First-principles data

| compound | space group | case | theory | remark | result |
|---|---|---|---|---|---|
| MnPtF6 | R-3, #148 | +3% uniaxial deformation along [11-20], cell otherwise fixed | PBEsol+DMFT | - | largest persistent d-electron local moment in the paramagnet 4.880 Bohr magnetons; largest instantaneous d-shell magnetic moment 4.893 Bohr magnetons |
| Pd2Ag3 | P4/mmm, #123 | - | r2SCAN | - | g(EF) 0.22 per eV per atom |
| Ti5NbSn2 | I4/mmm, #139 | - | r2SCAN | - | resistivity × MFP, worst axis 22.8 ×10⁻¹⁶ Ω m²; spin polarization of the current 1 % |
| 2H-CuInO2 | P63/mmc | interstitial H, in the growth that favours it most | r²SCAN with HSE06 band edges | - | defect formation energy at the valence band maximum (q = 0) 1.62 eV |
| TbCoC2(011) surface | Amm2, #38 | Tb-terminated, with C beneath and, on the other side, Co-terminated, with C beneath | r2SCAN | - | mean E_surf 2.39 J/m²; mean tensile surface stress averaged over in-plane directions 1.2 N/m |
| BaBiSbO6 | P-31c | - | r2SCAN | - | effective mass of electrons 0.56 m_0 |
| Cu2AsO4 | Pnma | - | r²SCAN+U | - | formation energy with respect to competing phases 37 meV per atom |
| ordered In0.2Ga0.8P0.4Sb0.6 | I-4m2, #119 | - | MACE-MPA-0 (machine-learned potential) | - | elastic constant C44 40.98 GPa; VRH Poisson's ratio 0.285; Vickers hardness (empirical model) 4.305 GPa; vL (polycrystal) 4.350 km s⁻¹; shear sound speed (polycrystalline) 2.387 km s⁻¹; Debye temperature (elastic) 263.3 K |
| Ag3Ga2 | - | (0001) film, about 11 Å thick, with In for the outermost Ga | HSE06 | doubtful | electronic DOS in a window of about ±0.2 eV centered on the Fermi energy 0.185 states/eV per atom |
| inverse perovskite Yb3PbO | - | free carriers (electrons) | r²SCAN+SOC | The undoped crystal's own electrons and holes change the coefficient by 10 μV/K or more up to 10²¹ per cm³ at 300 K, up to 10²¹ at 600 K and up to 10²¹ at 900 K, and the second set's often at heavier doping and lower temperature too. Those values hang on the overlap, and on giving electrons and holes the same relaxation time. r2SCAN can close a real gap | S (900 K, doping 1e+18 cm⁻³) -98 uV/K; S (900 K, doping 1e+19 cm⁻³) -98 uV/K; S (900 K, doping 1e+20 cm⁻³) -98 uV/K; S (900 K, doping 1e+21 cm⁻³) -94 uV/K |
| Y2Co3IrP4 | P-4m2, #115 | - | r2SCAN | - | D(EF) with spin-orbit interaction 0.30 per eV per atom; SOC-corrected cohesive energy 5.23 eV/atom |
| B2 AgZn | - | - | r2SCAN | - | CIE L* 83; a* coordinate in CIELAB color space 19; b* 5; C* (CIELAB color) 20 |
| spodumene (LiAlSi2O6) | - | V_Si | r²SCAN with HSE06 band edges | further charges may be stable | emission FWHM at 300 K for electron capture in charge state -3 0.87 eV |
| Tl2AgPdCl6 | I4/m, #87 | - | r²SCAN+rVV10 | - | Drude plasma frequency 2.03 eV; root-mean-square Fermi velocity 4.99 ×10⁵ m/s; ρ0λ product 63.5 ×10⁻¹⁶ Ω m²; spin polarization of the current 34 % |
| Sc3O | R-3c, #167 | - | SevenNet-0 (machine-learned potential) | without LO-TO splitting | highest optical phonon frequency at Γ 266 cm-1 |
| B2 CsAu | - | free carriers (electrons) | r²SCAN+SOC | - | S (600 K, doping 1e+18 cm⁻³) -526 uV/K; S (600 K, doping 1e+19 cm⁻³) -330 uV/K; S (600 K, doping 1e+20 cm⁻³) -152 uV/K; S (600 K, doping 1e+21 cm⁻³) -50 uV/K |